{"formula": "MoFr₃F₇", "sg": "P4/mbm", "xc": "r²SCAN+U", "molybdenum 4d occupation number per atom": 3.4, "occupied Mo 4d band centre relative to the VBM [eV]": -3.81, "fluorine 2p occupation number per atom": 5.7, "occupied F 2p band centre relative to the VBM [eV]": -3.70}
{"formula": "Ga₂Zn₂Mg₇", "sg": "C2/m", "xc": "r2SCAN meta-GGA", "PDOS(EF) of zinc 3d orbitals per eV per atom of Zn": 0.009, "PDOS(EF) of gallium 4s orbitals per eV per atom of Ga": 0.074, "PDOS(EF) of gallium 4p orbitals per eV per atom of Ga": 0.51}
{"formula": "CaHClF2", "sg": "P21/m", "xc": "r2SCAN meta-GGA", "effective mass of electrons [mₑ]": 1.00}
{"formula": "Sr₂GeTe₂S₂", "sg": "P2₁/m", "xc": "r²SCAN + SOC", "remark": "The undoped crystal's own electrons and holes change the coefficient by 10 μV/K or more up to 10¹⁸ per cm³ at 600 K and up to 10¹⁹ at 900 K, and the second set's often at heavier doping and lower temperature too. Those values hang on the gap, and on giving electrons and holes the same relaxation time. r2SCAN usually makes a gap too narrow. HSE06 gives these bands a gap of 0.99 eV", "intrinsic conductivity per unit relaxation time (σ/τ) along the best-conducting principal axis at room temperature [×10¹⁸ per Ω m s]": 1.8e-05, "intrinsic conductivity per unit relaxation time (σ/τ) along the best-conducting principal axis at T = 600 K [×10¹⁸ per Ω m s]": 0.019, "intrinsic conductivity per unit relaxation time (σ/τ) along the best-conducting principal axis at T = 900 K [×10¹⁸ per Ω m s]": 0.26, "intrinsic conductivity per relaxation time σ/τ at room temperature along the second most conductive axis [×10¹⁸ per Ω m s]": 9.5e-06, "intrinsic conductivity per relaxation time σ/τ at 600 K along the second most conductive axis [×10¹⁸ per Ω m s]": 0.0094, "intrinsic conductivity per relaxation time σ/τ at 900 K along the second most conductive axis [×10¹⁸ per Ω m s]": 0.12}
{"formula": "GaIn₇Te₂Se₆", "sg": "Pm", "case": "neutral missing In atom (site 2 of 7), 32-atom supercell", "xc": "r²SCAN+D3(BJ)", "mean radial displacement of the defect's first coordination shell (positive outward) [Å]": -0.364, "largest host-atom relaxation distance [Å]": 1.048}
{"formula": "NbFeCa₂O₆", "sg": "P2₁/c", "xc": "r2SCAN meta-GGA", "net magnetic moment μ [μB per atom]": 0.00}
{"formula": "AlGa₂AsSb₂", "sg": "I-4m2", "case": "uniaxial [110] strain of -1%", "xc": "PET-OMat-S (machine-learned potential)", "volume per atom [Å³ per atom]": 22.2}
{"formula": "Rh₄TiHfMg₂", "sg": "P4/mmm", "xc": "r2SCAN meta-GGA", "main component Vzz of the EFG tensor at Hf [×10²¹ V/m²]": 0.24, "asymmetry parameter η of the Hf EFG tensor": 0.00, "size of the Hf NMR quadrupolar coupling CQ [MHz]": 19.5, "highest NQR transition frequency for Hf [MHz]": 4.17, "main component Vzz of the EFG tensor at Ti [×10²¹ V/m²]": -0.12, "asymmetry parameter η of the Ti EFG tensor": 0.00}
{"formula": "ordered Ge₀.₇₅Si₀.₂₅", "sg": "P3m1", "xc": "r2SCAN meta-GGA", "crystallographic density Dx [g/cm3]": 4.64, "formation energy with respect to competing phases [meV atom⁻¹]": 25, "crystal binding energy relative to isolated atoms [eV per atom]": 4.05}
{"formula": "AgY₄LiO₈", "sg": "Cmmm", "xc": "r2SCAN meta-GGA", "nearest-neighbour Li–O distance [Å]": 1.93, "nearest-neighbour Ag–O distance [Å]": 1.97, "nearest-neighbour Y–O distance [Å]": 2.25}
{"formula": "Sr3Pt2Sb4", "sg": "C2/m", "xc": "r²SCAN+rVV10", "platinum 5d occupation number per atom": 9.2, "platinum 5d band centre (filled states only, Fermi level at zero) [eV]": -3.47, "antimony 5s occupation number per atom": 1.7, "antimony 5s band centre (filled states only, Fermi level at zero) [eV]": -9.69, "antimony 5p occupation number per atom": 3.9, "antimony 5p band centre (filled states only, Fermi level at zero) [eV]": -3.10}
{"formula": "Ag₂CuO₄Se", "sg": "P2₁/m", "xc": "r²SCAN+rVV10", "theoretical minimum vertical gap between the valence and conduction bands [eV]": 1.10}